r2SCAN+rVV10 predicts that Ta₂VS₆ (C2/m, monoclinic) has a worst-axis ρ0λ of 492 ×10⁻¹⁶ Ω m².

r2SCAN+rVV10 gives BiPdTe (Pmn2₁, orthorhombic) a worst-axis ρ0λ of 18.6 ×10⁻¹⁶ Ω m².

DFT (r2SCAN) predicts that Sc₃TiAl₈ (R3m, rhombohedral) has a worst-axis ρ0λ of 28.9 ×10⁻¹⁶ Ω m² and a degree of transport spin polarisation of -24 %.

r2SCAN+rVV10 gives AuNb₂S₆ (C2/m, monoclinic) a worst-axis ρ0λ of 505 ×10⁻¹⁶ Ω m².

DFT (r2SCAN) gives Ba2SrMg (P4/mmm) a worst-axis ρ0λ of 42.0 ×10⁻¹⁶ Ω m² and a degree of transport spin polarisation of -1 %.

r2SCAN+rVV10 gives ScGeTe₃ (P2₁/m, monoclinic) a worst-axis ρ0λ of 69.0 ×10⁻¹⁶ Ω m².

DFT (r2SCAN) predicts that Cu₃Ag (P4/mmm, tetragonal) has a worst-axis ρ0λ of 8.38 ×10⁻¹⁶ Ω m².

DFT (r2SCAN) gives Cu₅ZnGe (Cmmm, orthorhombic) a worst-axis ρ0λ of 12.9 ×10⁻¹⁶ Ω m².